At the r2SCAN+rVV10 with HSE06 band edges level, the CuZn(110)/1L WSi2N4 contact (remark: this method failed a lab check: a barrier's change between two contacts, against spectra) shows an n-SBH of 1.472 eV and a p-SBH of 1.222 eV.

At the r2SCAN with hybrid band edges level, the 1L MoS2/Hf0.8Mg0.2O1.8 interface (remark: a learned potential made the glass; this method failed its lab check) shows a conduction band discontinuity ΔEc (positive if higher in the insulator) of 2.757 eV and a valence band discontinuity ΔEv (positive if higher in the semiconductor) of 1.343 eV.